DFT results

LaB2C in R-3m by PBEsol → volume of the unit cell (hexagonal axes, Z = 9) 452.7 Å³